First-principles data

Q: What does CHGNet 0.3.0 (machine-learned potential) give for V₂ZnAl (P4/mmm)?
A: The unit-cell volume (4 atoms) is 56.29 Å³ and the volume per atom is 14.07 Å³.

Task: estimate the SevenNet-0 (machine-learned potential) result for HfTaAl₂ (Cmmm) (remark: doubtful: it relaxed to a cell whose proportions differ from the given one's by over 8%).
Answer: conventional cell volume (Z = 2) 141.2 Å³

Task: estimate the r2SCAN meta-GGA result for Zr₂TiRh₃ (Immm).
Answer: unit cell volume 204.1 Å³, number of atoms in the cell 12 and volume per atom 17.00 Å³

Task: estimate the r²SCAN+rVV10 result for ZrSeS2 (P21/m).
Answer: unit cell volume 173.4 Å³ and number of formula units Z 2

Task: estimate the r²SCAN+rVV10 result for HfTi₂Se₆ (P-31m).
Answer: conventional cell volume 208.3 Å³ and number of formula units Z 1

Q: What does MACE-MPA-0 (machine-learned potential) give for Y₃Ni₄Ge₄ (Immm)?
A: The cell volume (22 atoms) is 376.5 Å³.

Task: estimate the DFT (PBEsol) result for CaAsH (P21/m).
Answer: unit cell volume (Z = 2) 109.9 Å³

Task: estimate the DFT (PBEsol) result for HfTa₂MoO₆ (R3) (remark: doubtful).
Answer: unit cell volume (hexagonal axes) 344.4 Å³ and number of atoms in the cell 30

Q: What does rev-vdW-DF2 give for ZrHfBr5Cl (Cm)?
A: The conventional cell volume is 471.1 Å³ and the number of atoms in the cell is 16.

Q: What does PET-OMat-S (machine-learned potential) give for InAgAs₂ (P2/m)?
A: The volume of the unit cell (4 atoms) is 94.69 Å³ and the volume per atom is 23.67 Å³.

Q: What does r²SCAN+rVV10 give for LaScOSe₂ (P2₁/m)?
A: The unit cell volume is 224.8 Å³ and the number of atoms in the cell is 10.

Q: What does PBE+D3(BJ) give for BiSbSeTe₂ (R3m)?
A: The volume of the unit cell (hexagonal axes) is 456.0 Å³ and the number of formula units Z is 3.

Q: What does DFT (PBE) give for NiO (P6₃/mmc)?
A: The unit-cell volume (4 atoms) is 37.15 Å³ and the volume per atom is 9.288 Å³.

Task: estimate the r2SCAN meta-GGA result for Nb₄FeIr₃ (I4/mmm).
Answer: cell volume V (Z = 2) 247.3 Å³ and volume per atom 15.46 Å³

Task: estimate the r2SCAN meta-GGA result for Mo₄Al₂CN (P-31m).
Answer: cell volume V (Z = 3) 311.8 Å³ and volume per atom 12.99 Å³

Task: estimate the r2SCAN meta-GGA result for InGaAl₂O₆ (Cm).
Answer: unit cell volume 215.8 Å³ and number of formula units Z 2